Simulation summary

r2SCAN with HSE06 band edges run on GaAl₂P₃ (Cc), interstitial aluminum (remark: further charges may be stable) finished: E_ZPL (electron capture, initial charge +3) = 1.17 eV, structural relaxation energy after a defect of charge +3 captures an electron = 0.09 eV, vertical emission energy for radiative electron capture by the +3 state = 1.08 eV, photoluminescence linewidth at 300 K for recombination of a conduction-band electron with the defect in charge state +3 = 0.16 eV
r2SCAN with HSE06 band edges run on Ag₃PSe₄ (Pmn2₁), arsenic dopant on a selenium site, site multiplicity 4, Wyckoff letter b, coordinates 0.23, 0.64, 0.5 (remark: further charges may be stable) finished: zero-phonon line energy E_ZPL for capture of a hole by the defect with charge -1 = 0.82 eV, lattice relaxation energy for hole capture by the -1 charge state = 0.15 eV, average phonon energy for hole capture in charge state -1 = 32 meV, classical barrier for nonradiative hole capture in charge state -1 = 0.72 eV, luminescence peak if a centre of charge -1 captures a hole radiatively = 0.67 eV, free-to-bound emission linewidth at 300 K (hole capture in charge state -1) = 0.22 eV
r2SCAN+rVV10 with HSE06 band edges run on CdZn2Te3 (Cc), Te on Zn's site, site 4a at 0.0 0.42 0.0 finished: zero-phonon line energy E_ZPL for capture of a hole by the defect with charge -1 = 1.33 eV, lattice relaxation energy for hole capture by the -1 charge state = 0.61 eV, luminescence peak if a centre of charge -1 captures a hole radiatively = 0.71 eV, free-to-bound emission linewidth at 300 K (hole capture in charge state -1) = 0.42 eV
r2SCAN with HSE06 band edges run on Li3BS3 (Pnma), Ce on Li's site, site 8d at 0.17 0.51 0.6 finished: zero-phonon line energy E_ZPL for capture of a hole by the defect with charge +1 = 2.29 eV, lattice relaxation energy for hole capture by the +1 charge state = 1.15 eV, average phonon energy for hole capture in charge state +1 = 44 meV, classical barrier for nonradiative hole capture in charge state +1 = 0.28 eV, luminescence peak if a centre of charge +1 captures a hole radiatively = 1.13 eV, free-to-bound emission linewidth at 300 K (hole capture in charge state +1) = 0.64 eV
r2SCAN+rVV10 with HSE06 band edges run on As2SO6 (P21212), interstitial As (remark: further charges may be stable) finished: E_ZPL (electron capture, initial charge +1) = 2.97 eV, structural relaxation energy after a defect of charge +1 captures an electron = 1.95 eV, ⟨ħω⟩ (e⁻ capture, initial q = +1) = 35 meV, S (Huang–Rhys, lower bound) for e⁻ capture at q = +1 = 55.4, classical barrier height E_b for radiationless electron capture at defect charge +1 = 0.13 eV, vertical emission energy for radiative electron capture by the +1 state = 1.02 eV
r2SCAN+rVV10 with HSE06 band edges run on Cd2SeS (P3m1), Se vacancy (remark: further charges may be stable) finished: zero-phonon line energy E_ZPL for capture of a hole by the defect with charge +1 = 1.23 eV, classical barrier for nonradiative hole capture in charge state +1 = 0.00 eV
r2SCAN with HSE06 band edges run on SrCuSeF (P4/nmm), fluorine vacancy finished: zero-phonon line energy E_ZPL for capture of a hole by the defect with charge 0 = 1.67 eV, lattice relaxation energy for hole capture by the 0 charge state = 0.64 eV, average phonon energy for hole capture in charge state 0 = 22 meV, lower-bound Huang-Rhys factor for capture of a hole by the defect with charge 0 = 29.3, classical barrier for nonradiative hole capture in charge state 0 = 0.41 eV, luminescence peak if a centre of charge 0 captures a hole radiatively = 1.03 eV
DFT-HSE06 run on γ-Ca₂SiO₄ (Pnma), nitrogen dopant on an oxygen site, Wyckoff 4c, x = 0.41, y = 0.25, z = 0.25 finished: E_ZPL (electron capture, initial charge 0) = 3.10 eV, structural relaxation energy after a defect of charge 0 captures an electron = 1.23 eV, ⟨ħω⟩ (e⁻ capture, initial q = 0) = 73 meV, S (Huang–Rhys, lower bound) for e⁻ capture at q = 0 = 16.8, classical barrier height E_b for radiationless electron capture at defect charge 0 = 0.70 eV, vertical emission energy for radiative electron capture by the 0 state = 1.86 eV
r2SCAN with HSE06 band edges run on TiGe₂O₆ (C2/c), vanadium dopant on a titanium site finished: zero-phonon line energy E_ZPL for capture of a hole by the defect with charge 0 = 2.69 eV, lattice relaxation energy for hole capture by the 0 charge state = 1.09 eV, average phonon energy for hole capture in charge state 0 = 65 meV, classical barrier for nonradiative hole capture in charge state 0 = 0.58 eV, luminescence peak if a centre of charge 0 captures a hole radiatively = 1.60 eV, free-to-bound emission linewidth at 300 K (hole capture in charge state 0) = 0.68 eV
r2SCAN with HSE06 band edges run on cubic perovskite CsCaF₃, sulfur dopant on a fluorine site (remark: further charges may be stable) finished: zero-phonon line energy E_ZPL for capture of a hole by the defect with charge -1 = 4.98 eV, lattice relaxation energy for hole capture by the -1 charge state = 0.98 eV, average phonon energy for hole capture in charge state -1 = 40 meV, lower-bound Huang-Rhys factor for capture of a hole by the defect with charge -1 = 24.3, classical barrier for nonradiative hole capture in charge state -1 = 4.07 eV, luminescence peak if a centre of charge -1 captures a hole radiatively = 4.00 eV
r2SCAN with HSE06 band edges run on LaGaOS₂ (Pbcm), nitrogen dopant on an oxygen site (remark: further charges may be stable) finished: E_ZPL (electron capture, initial charge 0) = 2.55 eV, structural relaxation energy after a defect of charge 0 captures an electron = 0.90 eV, ⟨ħω⟩ (e⁻ capture, initial q = 0) = 31 meV, S (Huang–Rhys, lower bound) for e⁻ capture at q = 0 = 29.1, classical barrier height E_b for radiationless electron capture at defect charge 0 = 0.76 eV, vertical emission energy for radiative electron capture by the 0 state = 1.65 eV
r2SCAN with HSE06 band edges run on cubic diamond (C), substitutional erbium finished: E_ZPL (electron capture, initial charge 0) = 2.82 eV, ⟨ħω⟩ (e⁻ capture, initial q = 0) = 67 meV, photoluminescence linewidth at 300 K for recombination of a conduction-band electron with the defect in charge state 0 = 0.39 eV
r2SCAN with HSE06 band edges run on MgGeN₂ (I4̄2d), magnesium vacancy (remark: further charges may be stable) finished: E_ZPL (electron capture, initial charge -1) = 1.86 eV, structural relaxation energy after a defect of charge -1 captures an electron = 0.62 eV, ⟨ħω⟩ (e⁻ capture, initial q = -1) = 65 meV, S (Huang–Rhys, lower bound) for e⁻ capture at q = -1 = 9.5, classical barrier height E_b for radiationless electron capture at defect charge -1 = 0.62 eV, vertical emission energy for radiative electron capture by the -1 state = 1.24 eV
r2SCAN with HSE06 band edges run on MgZn₃Se₄ (I4̄2m), magnesium vacancy (remark: further charges may be stable) finished: E_ZPL (electron capture, initial charge -1) = 1.38 eV, structural relaxation energy after a defect of charge -1 captures an electron = 0.43 eV, ⟨ħω⟩ (e⁻ capture, initial q = -1) = 18 meV, S (Huang–Rhys, lower bound) for e⁻ capture at q = -1 = 23.3, classical barrier height E_b for radiationless electron capture at defect charge -1 = 0.53 eV, vertical emission energy for radiative electron capture by the -1 state = 0.95 eV
r2SCAN+rVV10 with HSE06 band edges run on orthorhombic Sb₂Se₃, tellurium dopant on an antimony site, Wyckoff 4c, x = 0.03, y = 0.25, z = 0.17 (remark: further charges may be stable) finished: zero-phonon line energy E_ZPL for capture of a hole by the defect with charge -1 = 0.71 eV, lattice relaxation energy for hole capture by the -1 charge state = 0.29 eV, average phonon energy for hole capture in charge state -1 = 11 meV, lower-bound Huang-Rhys factor for capture of a hole by the defect with charge -1 = 26.4, classical barrier for nonradiative hole capture in charge state -1 = 0.15 eV, luminescence peak if a centre of charge -1 captures a hole radiatively = 0.42 eV
r2SCAN with HSE06 band edges run on Zr₃SiO₈ (I4̄2m), erbium dopant on a zirconium site, on the 2a site, fractional coordinates 0, 0, 0 finished: E_ZPL (electron capture, initial charge 0) = 4.93 eV, structural relaxation energy after a defect of charge 0 captures an electron = 1.00 eV, ⟨ħω⟩ (e⁻ capture, initial q = 0) = 58 meV, S (Huang–Rhys, lower bound) for e⁻ capture at q = 0 = 17.2, classical barrier height E_b for radiationless electron capture at defect charge 0 = 3.89 eV, vertical emission energy for radiative electron capture by the 0 state = 3.93 eV
r2SCAN with HSE06 band edges run on Ca₂HfZrO₆ (P2₁/c), calcium vacancy (remark: further charges may be stable) finished: E_ZPL (electron capture, initial charge -1) = 4.56 eV, structural relaxation energy after a defect of charge -1 captures an electron = 1.27 eV, ⟨ħω⟩ (e⁻ capture, initial q = -1) = 52 meV, S (Huang–Rhys, lower bound) for e⁻ capture at q = -1 = 24.7, classical barrier height E_b for radiationless electron capture at defect charge -1 = 2.12 eV, vertical emission energy for radiative electron capture by the -1 state = 3.29 eV
r2SCAN with HSE06 band edges run on grossite (CaAl₄O₇), nitrogen dopant on an oxygen site, frac. coords [0.19, 0.44, 0.08], Wyckoff symbol 8f finished: E_ZPL (electron capture, initial charge 0) = 3.46 eV, structural relaxation energy after a defect of charge 0 captures an electron = 1.58 eV, ⟨ħω⟩ (e⁻ capture, initial q = 0) = 72 meV, S (Huang–Rhys, lower bound) for e⁻ capture at q = 0 = 22.1, classical barrier height E_b for radiationless electron capture at defect charge 0 = 0.56 eV, vertical emission energy for radiative electron capture by the 0 state = 1.88 eV
DD-RSH-CAM run on ZB InP, barium dopant on an indium site finished: zero-phonon line energy E_ZPL for capture of a hole by the defect with charge -1 = 0.85 eV, average phonon energy for hole capture in charge state -1 = 18 meV
r2SCAN with HSE06 band edges run on Ca5(BO3)3F (Cm), F vacancy finished: zero-phonon line energy E_ZPL for capture of a hole by the defect with charge 0 = 3.44 eV, lattice relaxation energy for hole capture by the 0 charge state = 1.09 eV, average phonon energy for hole capture in charge state 0 = 52 meV, lower-bound Huang-Rhys factor for capture of a hole by the defect with charge 0 = 20.9, classical barrier for nonradiative hole capture in charge state 0 = 1.27 eV, luminescence peak if a centre of charge 0 captures a hole radiatively = 2.35 eV
r2SCAN with HSE06 band edges run on HfSiO₄ (I4₁/amd), arsenic interstitial (remark: further charges may be stable) finished: E_ZPL (electron capture, initial charge +3) = 3.94 eV, photoluminescence linewidth at 300 K for recombination of a conduction-band electron with the defect in charge state +3 = 0.78 eV
r2SCAN with HSE06 band edges run on 4H-AlN (P63mc), Gd on Al's site, site 2a at 0 0 0 finished: E_ZPL (electron capture, initial charge +1) = 4.66 eV, structural relaxation energy after a defect of charge +1 captures an electron = 0.67 eV, ⟨ħω⟩ (e⁻ capture, initial q = +1) = 75 meV, S (Huang–Rhys, lower bound) for e⁻ capture at q = +1 = 9.0, classical barrier height E_b for radiationless electron capture at defect charge +1 = 5.90 eV, vertical emission energy for radiative electron capture by the +1 state = 3.98 eV
DFT-HSE06 run on alpha-Al₂O₃ (R3̄c), molybdenum dopant on an aluminum site finished: E_ZPL (electron capture, initial charge +1) = 4.66 eV, structural relaxation energy after a defect of charge +1 captures an electron = 1.12 eV, ⟨ħω⟩ (e⁻ capture, initial q = +1) = 99 meV, S (Huang–Rhys, lower bound) for e⁻ capture at q = +1 = 11.4, classical barrier height E_b for radiationless electron capture at defect charge +1 = 2.79 eV, vertical emission energy for radiative electron capture by the +1 state = 3.54 eV
r2SCAN+rVV10 with HSE06 band edges run on Cs₂GeCl₆ (Fm3̄m), chlorine vacancy finished: zero-phonon line energy E_ZPL for capture of a hole by the defect with charge 0 = 2.53 eV, lattice relaxation energy for hole capture by the 0 charge state = 1.26 eV, average phonon energy for hole capture in charge state 0 = 26 meV, lower-bound Huang-Rhys factor for capture of a hole by the defect with charge 0 = 47.6, classical barrier for nonradiative hole capture in charge state 0 = 0.32 eV, luminescence peak if a centre of charge 0 captures a hole radiatively = 1.27 eV
r2SCAN with HSE06 band edges run on Sr₂ZnN₂ (I4/mmm), strontium on the zinc site finished: E_ZPL (electron capture, initial charge +1) = 1.12 eV, structural relaxation energy after a defect of charge +1 captures an electron = 0.39 eV, ⟨ħω⟩ (e⁻ capture, initial q = +1) = 48 meV, S (Huang–Rhys, lower bound) for e⁻ capture at q = +1 = 8.1, classical barrier height E_b for radiationless electron capture at defect charge +1 = 0.34 eV, vertical emission energy for radiative electron capture by the +1 state = 0.73 eV
r2SCAN with HSE06 band edges run on Bi₃SbO₇ (P1̄), oxygen vacancy, Wyck. 2i, x/a = 0.47, y/b = 0.38, z/c = 0.18 (remark: further charges may be stable) finished: zero-phonon line energy E_ZPL for capture of a hole by the defect with charge 0 = 1.96 eV, lattice relaxation energy for hole capture by the 0 charge state = 0.63 eV, average phonon energy for hole capture in charge state 0 = 43 meV, lower-bound Huang-Rhys factor for capture of a hole by the defect with charge 0 = 14.5, classical barrier for nonradiative hole capture in charge state 0 = 0.70 eV, luminescence peak if a centre of charge 0 captures a hole radiatively = 1.33 eV
r2SCAN with HSE06 band edges run on Ca₄LaO(BO₃)₃ (Cm), calcium vacancy, site multiplicity 4, Wyckoff letter b, coordinates 0.13, 0.32, 0.34 (remark: further charges may be stable) finished: E_ZPL (electron capture, initial charge -1) = 3.98 eV, structural relaxation energy after a defect of charge -1 captures an electron = 1.14 eV, ⟨ħω⟩ (e⁻ capture, initial q = -1) = 88 meV, S (Huang–Rhys, lower bound) for e⁻ capture at q = -1 = 13.0, classical barrier height E_b for radiationless electron capture at defect charge -1 = 1.76 eV, vertical emission energy for radiative electron capture by the -1 state = 2.84 eV
r2SCAN+rVV10 with HSE06 band edges run on AlSb (F4̄3m), interstitial antimony (remark: further charges may be stable) finished: E_ZPL (electron capture, initial charge 0) = 0.90 eV, structural relaxation energy after a defect of charge 0 captures an electron = 0.13 eV, ⟨ħω⟩ (e⁻ capture, initial q = 0) = 31 meV, S (Huang–Rhys, lower bound) for e⁻ capture at q = 0 = 4.2, classical barrier height E_b for radiationless electron capture at defect charge 0 = 1.13 eV, vertical emission energy for radiative electron capture by the 0 state = 0.77 eV
r2SCAN with HSE06 band edges run on CdZn₃S₄ (P4̄3m), sulfur on the zinc site finished: zero-phonon line energy E_ZPL for capture of a hole by the defect with charge -1 = 2.07 eV, lattice relaxation energy for hole capture by the -1 charge state = 1.17 eV, average phonon energy for hole capture in charge state -1 = 13 meV, lower-bound Huang-Rhys factor for capture of a hole by the defect with charge -1 = 92.0, classical barrier for nonradiative hole capture in charge state -1 = 0.17 eV, luminescence peak if a centre of charge -1 captures a hole radiatively = 0.89 eV
r2SCAN with HSE06 band edges run on Bi5O7(NO3) (P21/c), Bi vacancy, site 4e at 0.3 0.56 0.41 finished: E_ZPL (electron capture, initial charge 0) = 2.25 eV, structural relaxation energy after a defect of charge 0 captures an electron = 1.24 eV, ⟨ħω⟩ (e⁻ capture, initial q = 0) = 64 meV, classical barrier height E_b for radiationless electron capture at defect charge 0 = 0.20 eV, vertical emission energy for radiative electron capture by the 0 state = 1.01 eV, photoluminescence linewidth at 300 K for recombination of a conduction-band electron with the defect in charge state 0 = 0.72 eV
DD-RSH-CAM run on Ge4Se9 (Pca21), Sb on Se's site, site 4a at 0.15 0.34 0.48 finished: zero-phonon line energy E_ZPL for capture of a hole by the defect with charge -1 = 2.01 eV, lattice relaxation energy for hole capture by the -1 charge state = 0.32 eV, average phonon energy for hole capture in charge state -1 = 28 meV, classical barrier for nonradiative hole capture in charge state -1 = 2.24 eV, luminescence peak if a centre of charge -1 captures a hole radiatively = 1.69 eV, free-to-bound emission linewidth at 300 K (hole capture in charge state -1) = 0.32 eV
r2SCAN+rVV10 with HSE06 band edges run on Ba(OH)I (Pnma), potassium dopant on a barium site (remark: further charges may be stable) finished: E_ZPL (electron capture, initial charge 0) = 4.11 eV, structural relaxation energy after a defect of charge 0 captures an electron = 1.66 eV, ⟨ħω⟩ (e⁻ capture, initial q = 0) = 29 meV, S (Huang–Rhys, lower bound) for e⁻ capture at q = 0 = 57.4, classical barrier height E_b for radiationless electron capture at defect charge 0 = 0.90 eV, vertical emission energy for radiative electron capture by the 0 state = 2.44 eV